Within r2SCAN, a V_W× center in WIn6O12 (#148) (W-rich conditions) is found to have a change in net magnetic moment of 0.0 μB.
Within r2SCAN+U, a V_Sr× center in NiMgSrF6 (#163) (Sr-rich conditions) is found to have a change in net magnetic moment of 0.0 μB.
Within r2SCAN+U, a Vac_Ca× center in cavoite (V3CaO7) (Ca-rich conditions) is found to have a change in net magnetic moment of 2 μB.
Within r2SCAN, a V_Mg× center in pseudobrookite-type Ti2MgO5 (Mg-rich conditions) is found to have a change in net magnetic moment of 0.0 μB.
A neutral Mg vacancy in columbite-type MgV2O6 (Pbcn) (Mg-rich) was studied in r2SCAN, where its change in net magnetic moment equals 0.0 μB.
A V_Mn× center in MnMgLa2O6 (#148) (Mn-rich conditions) was studied in r2SCAN+U, where its change in net magnetic moment equals 3 μB.